Calculated properties

TiReS$_{4}$ (P-6m2) by PBE+D3(BJ) (remark: another spin order may be lower) => net magnetisation per formula unit 0.58 μ_B
Ga$_{4}$SbP$_{3}$ (P6$_{3}$mc) by r²SCAN+rVV10 => net magnetisation per formula unit 0.00 μ_B
rutile VO$_{2}$ by HSE12s => net magnetisation per formula unit 1.00 μ_B
Na$_{2}$Ca$_{3}$Sb$_{4}$ (P2$_{1}$/c) by GGA-PBEsol => net magnetisation per formula unit 0.00 μ_B
CrGeVO6 (P42nm) by r²SCAN+U => net magnetisation per formula unit 0.00 μ_B
AgBaSeF (P4/nmm) by r²SCAN => net magnetisation per formula unit 0.00 μ_B
Y2NS (R-3m) by r²SCAN => net magnetisation per formula unit 0.00 μ_B
SrRh3As2 (Imma) by r²SCAN => net magnetisation per formula unit 0.00 μ_B
BaCd$_{18}$Zn$_{17}$Se$_{36}$ (P-4m2) by HSEsol => net magnetisation per formula unit 0.00 μ_B
Ba$_{2}$La$_{7}$In$_{3}$O$_{3}$ (Cmmm) by GGA-PBE => net magnetisation per formula unit 0.00 μ_B
Li2MnTeO6 (P-31c) by r²SCAN => net magnetisation per formula unit 0.00 μ_B
SrMg$_{2}$P$_{2}$ (P-3m1) by r²SCAN => net magnetisation per formula unit 0.00 μ_B
MnAg$_{3}$ (Imma) by r²SCAN => net magnetisation per formula unit 0.00 μ_B
LaNiGa (P2$_{1}$/c) by r²SCAN => net magnetisation per formula unit 0.00 μ_B
Cs2KCo2F9 (P63/mmc) by r²SCAN (remark: another spin order may be lower) => net magnetisation per formula unit 8.01 μ_B
CdZnBe2Te4 (Pc) by r²SCAN+rVV10 => net magnetisation per formula unit 0.00 μ_B